1. TlCl (Pm-3m): r²SCAN volume of the unit cell 56.60 Å³, number of formula units Z 1
2. Ni2O4Sn (Fd-3m): rigid-ion Morse (force field) volume of the conventional unit cell 634.6 Å³, number of atoms in the cell 56, volume per atom 11.33 Å³
3. S3SeZn4 (P-43m): rev-vdW-DF2 volume of the unit cell 166.7 Å³, number of formula units Z 1, volume per atom 20.84 Å³
4. NaO5V2 (Cmcm): r²SCAN volume of the unit cell (Z = 4) 447.7 Å³
5. fcc Pb: MS2 unit cell volume 118.7 Å³, number of atoms in the cell 4, volume per atom 29.67 Å³
6. CrH8N2O4 (C2/m): r2SCAN+rVV10 conventional cell volume (60 atoms) 508.2 Å³
7. GaBPSb (R3m): PET-OMAD-S (machine-learned potential) unit-cell volume (hexagonal axes, Z = 3) 226.6 Å³, volume per atom 18.88 Å³
8. CaSe3Sn2 (I4/mmm): rev-vdW-DF2 unit cell volume (12 atoms) 334.9 Å³, volume per atom 27.91 Å³